DFT results

Within r²SCAN+rVV10, La3AgN in Pnma is found to have an energy above hull of 0.0 meV/atom, a cohesive energy of 4.90 eV/atom, a states at Fermi level of 0.62 per eV per atom, an unenhanced Sommerfeld coefficient of 7.30 mJ/(mol K²) and a density of 6.95 g/cm³. Within DFT (r2SCAN), Y2CuN in Cmcm is found to have an energy above hull of 112 meV/atom, a cohesive energy of 5.22 eV/atom, a states at Fermi level of 0.44 per eV per atom, an unenhanced Sommerfeld coefficient of 4.12 mJ/(mol K²) and a density of 5.91 g/cm³.